Lu2GaAlO6 (R3) was studied in r²SCAN, where its unit cell volume (hexagonal axes) equals 318.0 Å³, its number of formula units Z equals 3 and its volume per atom equals 10.60 Å³.
Sr2Ca2Mg2P2BiSb (Cm) was studied in r²SCAN, where its unit cell volume equals 581.4 Å³, its number of formula units Z equals 2 and its volume per atom equals 29.07 Å³.
Within optB88-vdW, HfZrSi2O8 (I-4m2) is found to have a unit cell volume of 262.3 Å³, a number of formula units Z of 2 and a volume per atom of 10.93 Å³.
Within GGA-PBE, Na3AuS2 (R-3c) is found to have a unit cell volume (hexagonal axes, 36 atoms) of 864.7 Å³ and a volume per atom of 24.02 Å³.